{"compound": "monoclinic CeSeCl", "space_group": "P21/c", "method": "r2SCAN+rVV10", "energy separation to the next valence band of the same spin [eV]": 0.00, "energy separation between the spin-up and spin-down valence-band maxima [eV]": 1.08}
{"compound": "orthorhombic intermetallic Pd5CuBi2", "space_group": "Pmma", "method": "r2SCAN meta-GGA", "real relative permittivity (n² − k²) at 633 nm": -4.2, "Im(ε) at 633 nm": 20}
{"compound": "orthorhombic ordered Ga0.75Al0.25N", "space_group": "Pmn21", "system": "(110) slab", "method": "r2SCAN meta-GGA", "surface energy γ [J/m²]": 1.98}
{"compound": "Ga2Al2B3N7", "space_group": "Imm2", "method": "SevenNet-0 (machine-learned potential)", "lowest optical phonon frequency at Γ (imaginary shown as negative) [1/cm]": 112.4}
{"compound": "Rb2BaPu2O7", "space_group": "I4/mmm", "method": "r2SCAN+U", "abs(m_spin) on Pu (SOC) [μ_B]": 2.46}
{"compound": "tetragonal cobalt vanadium fluoride Co2VF6", "space_group": "P42/mnm", "system": "element: Co", "method": "r2SCAN+U+V", "mean Hubbard parameter U from r2SCAN linear-response calculations [eV]": 6.12, "average intersite interaction V with the ligands from r2SCAN linear-response theory [eV]": 0.91}
{"compound": "hexagonal InGaO3", "space_group": "P63/mmc", "method": "r2SCAN+rVV10", "volumetric mass density [g/cc]": 6.76, "signed distance to the hull of all other phases (positive above) [meV per atom]": -6, "cohesive energy per atom [eV/atom]": 4.88}
{"compound": "monoclinic copper magnesium niobium oxide CuMg2Nb2O8", "space_group": "C2/c", "method": "r2SCAN meta-GGA", "effective DOS N_v (T = 300 K) [cm⁻³]": 5e+20, "energy separation to the next valence band of the same spin [eV]": 0.09, "energy separation between the spin-up and spin-down valence-band maxima [eV]": 0.46}
{"compound": "CrSb2", "space_group": "Pnnm", "method": "LAK", "spin magnetic moment μ_S on the chromium atom [μ_B]": 3.32, "expt.": "ordered moment 1.94 μB (marcasite/loellingite type, for Cr, 4 K, neutron diffraction)"}
{"compound": "Ac2H2TeSe", "space_group": "P-3m1", "method": "r2SCAN meta-GGA", "closest Ac–H contact distance [Å]": 2.52, "closest Ac–Se contact distance [Å]": 3.24, "closest H–Te contact distance [Å]": 3.40}
{"compound": "geikielite (MgTiO3)", "method": "Boltzmann equation in r2SCAN", "proportion of κ_L due to wave-like phonon tunnelling at 300 K (Boltzmann equation, r2SCAN) [%]": 4.59, "lattice thermal conductivity anisotropy ratio κ_max/κ_min at 300 K (BTE, r2SCAN)": 1.07, "lowest directional κ_L at 300 K (r2SCAN, phonon BTE) [W/mK]": 11.47, "mean relative phonon linewidth at 300 K (BTE, r2SCAN) [%]": 1.76, "average lattice thermal conductivity at 300 K (r2SCAN) [W/mK]": 12.02, "expt.": "thermal conductivity 6.7 W/(m K) (ceramic, 298 K, 1.7% porosity)"}
{"compound": "trigonal Al6P5As", "space_group": "P3m1", "method": "GGA-PBEsol", "refractive index difference n_e − n_o": -0.002}
{"compound": "orthorhombic ordered Ba0.5Sr0.25Ca0.25", "space_group": "Cmm2", "method": "GGA-PBEsol", "volume per atom [Å3/atom]": 51.6}
{"compound": "tetragonal intermetallic Ca2AuAg", "space_group": "P4/mmm", "method": "HISS+SOC", "lowest optical phonon frequency at Γ (imaginary shown as negative) [1/cm]": 29.52}
{"compound": "CsZnMnCl5", "space_group": "C2/c", "method": "r2SCAN+U+rVV10", "net magnetization [μ_B/atom]": 0.00}
{"compound": "cubic intermetallic ScRhCuIn", "space_group": "F-43m", "method": "r2SCAN meta-GGA", "scandium 3d occupation number per atom": 1.8, "centroid of the occupied Sc 3d PDOS (E_F = 0) [eV]": -2.34, "rhodium 4d occupation number per atom": 8.5, "centroid of the occupied Rh 4d PDOS (E_F = 0) [eV]": -2.37, "copper 3d occupation number per atom": 9.7, "centroid of the occupied Cu 3d PDOS (E_F = 0) [eV]": -3.35}
{"compound": "tetragonal rubidium calcium tin oxide Rb2CaSnO4", "space_group": "I-4", "method": "r2SCAN meta-GGA", "main component V_zz of the EFG tensor at O [×10²¹ V/m²]": 8.11, "EFG asymmetry parameter η at the O site": 0.31, "magnitude of e²qQ/h at the O site [MHz]": 5.02, "highest zero-field quadrupole resonance frequency of the O nuclei [MHz]": 1.48}
{"compound": "C3H16N6O2S3", "space_group": "C2/c", "method": "r2SCAN+rVV10", "CBM effective mass [m_0]": 3.60}
{"compound": "Bi2MnSe4", "space_group": "Fd-3m", "method": "r2SCAN + spin-orbit coupling", "Mn orbital moment for magnetization along the a axis [μ_B]": 0.010}
{"compound": "tetragonal cobalt nickel telluride Co6Ni5Te2", "space_group": "P4mm", "method": "r2SCAN meta-GGA", "modulus of rigidity [GPa]": 69, "Young's modulus (Y) [GPa]": 179}
{"compound": "monoclinic GaSbO4", "space_group": "C2/m", "method": "evGW@r2SCAN", "calculated band gap [eV]": 4.39}
{"compound": "ThSiO4", "space_group": "P21/c", "system": "electrons", "method": "r2SCAN + spin-orbit coupling", "remark": "The electrons are so heavy that they may hop rather than move in bands, which the calculation assumes", "maximum PF/τ at 300 K [×10¹⁰ W/(m K² s)]": 5.0, "maximum PF/τ at 600 K [×10¹⁰ W/(m K² s)]": 4.3, "maximum PF/τ at 900 K [×10¹⁰ W/(m K² s)]": 3.6}
{"compound": "tetragonal intermetallic Ta4Rh5Ir4", "space_group": "I4/m", "method": "r2SCAN meta-GGA", "Fermi-level density of states g(E_F) in the presence of SOC [per eV per atom]": 0.63, "cohesive energy per atom with spin-orbit coupling (SOC) [eV/atom]": 6.90}
{"compound": "tetragonal lithium protactinium chloride Li2PaCl6", "space_group": "P42/mnm", "method": "r2SCAN meta-GGA", "E_above_hull [meV per atom]": 0.0, "cohesive energy per atom [eV/atom]": 4.09, "volumetric mass density [g/cc]": 3.40, "DFT+SOC formation energy [eV/atom]": -2.163}
{"compound": "hexagonal K6InTe4Cl", "space_group": "P63mc", "method": "r2SCAN+rVV10", "magnitude of e²qQ/h at the Cl site [MHz]": 0.016, "highest zero-field quadrupole resonance frequency of the Cl nuclei [MHz]": 0.008}
{"compound": "ferroelectric orthorhombic HfO2", "system": "gadolinium atom occupying a hafnium lattice site", "method": "HSE06 hybrid DFT", "remark": "4f levels left out", "(−1/+1) charge transition level above the VBM [eV]": 0.69, "(−1/+1) charge transition level below the CBM [eV]": 5.40}
{"compound": "junction between AlGaP (Al fraction 0.6875) and AlP grown on GaP(001)", "method": "HSE06 + spin-orbit coupling", "ΔE_c (AlP relative to Al0.6875Ga0.3125P) [eV]": -0.183, "ΔE_v (Al0.6875Ga0.3125P relative to AlP) [eV]": 0.184, "calculated energy gap of Al0.6875Ga0.3125P [eV]": 2.203, "calculated energy gap of AlP [eV]": 2.204}
{"compound": "hexagonal intermetallic Ca2Mg6Sn3", "space_group": "P-62m", "method": "r2SCAN meta-GGA", "average volume of calcium atoms by Bader partitioning [Å3]": 17.3, "average volume of magnesium atoms by Bader partitioning [Å3]": 11.0, "average volume of tin atoms by Bader partitioning [Å3]": 60.2}
{"compound": "Hf4C2SbAs", "space_group": "P-6m2", "method": "r2SCAN meta-GGA", "interband part of Im ε(ω) at a photon energy of 0.5 eV": 64, "interband part of Im ε(ω) at a photon energy of 0.75 eV": 42, "interband part of Im ε(ω) at a photon energy of 1 eV": 38, "interband part of Im ε(ω) at a photon energy of 1.25 eV": 27, "interband part of Im ε(ω) at a photon energy of 1.5 eV": 21, "interband part of Im ε(ω) at a photon energy of 2 eV": 16}
{"compound": "triclinic AgH3C5O3S", "space_group": "P-1", "system": "p-type conduction", "method": "HSE06 + spin-orbit coupling", "thermoelectric power (TEP) at 900 K with doping of 1e+18 per cubic centimetre [μV/K]": 775, "thermoelectric power (TEP) at 900 K with doping of 1e+19 per cubic centimetre [μV/K]": 576, "thermoelectric power (TEP) at 900 K with doping of 1e+20 per cubic centimetre [μV/K]": 378, "thermoelectric power (TEP) at 900 K with doping of 1e+21 per cubic centimetre [μV/K]": 174}
{"compound": "orthorhombic PBr7", "space_group": "Pnma", "method": "r2SCAN+rVV10", "specific heat at constant volume at 298 K [J/g·K]": 0.317}
{"compound": "orthorhombic rubidium thallium aluminum arsenide Rb2TlAlAs2", "space_group": "Ibam", "method": "r2SCAN+rVV10", "volume per atom [Å3/atom]": 31.0}